According to PBE0, TiNiSi (F-43m) has a calculated energy band gap of 1.67 eV.
At the Vashishta (force field) level, alpha-quartz SiO$_{2}$ (-0.8% biaxial strain in the (0001) plane) shows an E(ε) − E(0) of 0.375 meV atom⁻¹ and a ⟨σ$_{∥}$⟩ (tension positive) of -0.607 GPa.
At the DFT-PBEsol level, HfRuPdSi2 (I-4m2) shows a product of resistivity and electron mean free path in the ab plane of 16.22 10⁻¹⁶ Ω m², a ρ × λ parallel to the c axis of 8.826 10⁻¹⁶ Ω m², a ν$_{H}$ of 0.308, a polycrystalline longitudinal elastic wave velocity v$_{l}$ of 5.731 km s⁻¹, a transverse wave speed c$_{T}$ in a polycrystalline solid of 3.021 km s⁻¹ and a Debye characteristic temperature from elastic data of 406.7 K.
At the DFT-r2SCAN level, TlPbVO$_{4}$ (Ama2) shows a D$_{calc}$ of 6.80 g/cm³ and a cohesive energy of the solid of 4.91 eV/atom.
According to DFT-r2SCAN, ordered Ba$_{0.5}$Sr$_{0.5}$RhSn (P4/nmm) has a D$_{calc}$ of 6.69 g/cm³, a cohesive energy of the solid of 4.20 eV/atom and a density of states at the Fermi energy of 0.79 per eV per atom.
According to DFT-r2SCAN, YCo$_{3}$B$_{2}$ (P6/mmm) (no spin) has a rigidity modulus of 134 GPa and a Young's modulus of 335 GPa.
According to DFT-r2SCAN, RaVS$_{3}$ (P6$_{3}$/mmc) has a 1/α at 30.4 nm (TDDFT) of 105.5 nm, a 1/α at 58.4 nm (TDDFT) of 8.1 nm, a R(30.4 nm) from TDDFT of 0.18 %, a R(58.4 nm) from TDDFT of 24.4 % and a ratio of the absorption depth at 30.4 nm to that at 58.4 nm of 13.0.
At the r2SCAN+rVV10 level, a neutral missing Si atom (next to 3 Ni and 4 Pt) in PtNiSi (P3m1) (24-atom cell, from the pure elements) (remark: doubtful: it includes the strain energy of another functional's geometry) shows a defect formation energy of 2.82 eV.
According to DFT (LDA), half-Heusler MgNiSb (F-43m) has a N(E) within ~0.4 eV of E$_{F}$ of 0.483 states/eV per atom.
According to DFT-r2SCAN, CuP$_{2}$O$_{6}$ (C2/c) (remark: the magnetic order is undecided) has a net magnetization of 0.00 μ_B/atom.
According to DFT-r2SCAN, KFe2S3 (Cmcm) has a maximum atomic magnetic moment μ$_{max}$ of 3.07 Bohr magnetons and a magnetization of 0.00 T.
At the DFT-PBE level, LuBiO$_{4}$ (C2/c) shows a rigidity modulus of 51 GPa and a Young's modulus of 135 GPa.
According to DFT-r2SCAN, LaCo$_{4}$Zn (P$\bar{6}$m2) has a maximum atomic magnetic moment μ$_{max}$ of 1.73 Bohr magnetons, a magnetization of 0.71 T, a modulus of the electron spin polarization P(E$_{F}$) of 59 % and a lowest energy among non-FM spin configurations, referenced to FM of 8 meV per magnetic atom.
According to r2SCAN+rVV10, SrIn4PbTe2 (Cmcm) has an average volume per atom of 31.1 A^3/atom.
At the r2SCAN with independent particles and HSE06's gap, at 589 nm level, CdTiS$_{3}$ (I$\bar{4}$2d) shows an optical birefringence at λ = 589 nm (provided ħω is below the direct bandgap) of 0.048 and a sub-direct-gap refractive index n(589 nm) of 2.70.
According to DFT-r2SCAN, Cu2As3P (R-3) has a net magnetization of 0.00 μ_B/atom.